Computed values

Formula, Symmetry, System, Method, Remark, Result
Li2CrVO4, C2/m, -, hybrid DFT (HSE06), -, calculated least direct gap 3.09 eV
a-Hf0.39Y0.23Ta0.22Zr0.16O1.995, -, -, r2SCAN+rVV10, a learned potential made the glass, density 7.599 g/cm³; Young's modulus 127.343 GPa; mean coordination of the cations 6.370; mean bond length 2.134 Å; formation energy -3.591 eV/atom
monoclinic 6H-perovskite Ba3CaIr2O9, -, -, DFT (r2SCAN), -, mean phonon frequency 290 cm-1; Debye temperature of the mean phonon frequency 557 K; widest phonon gap 123 cm-1; zero point energy 54.0 meV/atom; isochoric specific heat at 298 K 0.314 J/(g K)
CuAlP2S6, R3, at 300 K, r2SCAN+rVV10, -, lattice thermal conductivity (a) 6.8 W/(m K); lattice thermal conductivity (b) 6.8 W/(m K); lattice thermal conductivity (c) 0.99 W/(m K)
NbS3-I, -, "neutral vacant Nb site, site 2i at 0.21 0.1 0.34, Nb-rich", r2SCAN+rVV10, -, unrelaxed formation energy 5.35 eV; change of net moment 1 μB
Si3AsN3, P63mc, -, hybrid DFT (HSE06), -, energy of formation -0.64 eV per atom
Cs3H2F, Fmmm, -, DFT (r2SCAN), -, volume 30.0 Å³ per atom
Zn2WMo2O8, Cmc2_1, -, hybrid DFT (HSE06), -, energy of formation -1.85 eV per atom
Ta2Co2Al, P4/mbm, -, DFT (r2SCAN), -, bulk modulus 199 GPa
Bi2CuSbS5, Cmc2_1, -, r2SCAN shifted to the HSE06 gap+SOC, -, calculated onset above band gap 0.15 eV; onset of direct absorption at 10 per μm 1.67 eV; direct absorption at 589 nm 29 per μm; efficiency of an ideal solar cell 0.5 μm thick by direct absorption 25.6 %
Li2CaSnTe2Se2, Fmm2, -, TM, -, energy of formation -0.99 eV per atom
Mn2OF3, Imma, -, r2SCAN+U and HSE06, -, highest polar longitudinal frequency 687 cm-1